| crystal | symmetry | experimental value | functional | remark | formation energy per atom [eV/atom] |
|---|---|---|---|---|---|
| Nb2MoSe2S4 | Cm, No. 8 | - | r2SCAN+rVV10 | - | -1.07 |
| V4GaGeC2 | P-6m2 | - | r2SCAN | - | -0.56 |
| TaWTi2C4 | Pmm2 | - | HSE06 | doubtful: it includes the strain energy of another functional's geometry | -0.17 |
| titanium(IV) sulfide | P6_3mc, No. 186 | TiS2 (hexagonal, P-3m1): formation enthalpy -407.1 kJ/mol (298 K) | r2SCAN+rVV10 | - | -1.51 |
| Li2Pt3B | P4_332, No. 212 | - | HSE06, corrected for spin-orbit coupling | - | -0.61 |
| HfTaV | Imma, No. 74 | - | PBEsol | - | 0.06 |
| HfNbTi2C4 | Pmm2, No. 25 | - | PBEsol | - | -0.87 |
| InAlPAs | P3m1, No. 156 | - | WC | - | -0.34 |
| TaNbVN3 | Cm | - | PET-OMAD-S (machine-learned potential) | - | -1.34 |
| Fe2AlSi2 | P-3m1, No. 164 | - | optB86b-vdW | - | -0.34 |
| YSc2AlN4 | R-3m, No. 166 | - | r2SCAN | - | -1.81 |
| HfZr2Ni3PdAs4 | Pm, No. 6 | - | r2SCAN | - | -0.84 |
| AgNb(PO4)2 | C2/m, No. 12 | - | r2SCAN | - | -2.27 |
| SrZr4N6 | Cmcm, No. 63 | - | r2SCAN | - | -1.76 |
| Cu3Mo2O9 | Pnma | - | r2SCAN | - | -1.51 |
| Pd6AgAu3Sb2 | Cm, No. 8 | - | LDA | - | -0.24 |
| Au2AgCuIn2 | P-4m2 | - | HSE06 | - | -0.05 |
| ordered K0.5Na0.5I | R-3m, No. 166 | - | r2SCAN+rVV10 | - | -1.57 |
| BaCrPuN4 | P-1, No. 2 | - | r2SCAN | - | -1.04 |
| Ca3Fe2Ni4 | C2/m, No. 12 | - | r2SCAN | - | -0.02 |
| Zn3SnO5 | Pmma | - | r2SCAN+rVV10 | - | -1.74 |
| Ca2InMoO6 | C2/m, No. 12 | - | r2SCAN+U | - | -2.56 |
| RbCuCl2F | I4/mcm | - | r2SCAN | - | -1.69 |
| Na2PdH4 | P4_2/mnm, No. 136 | - | r2SCAN | - | -0.31 |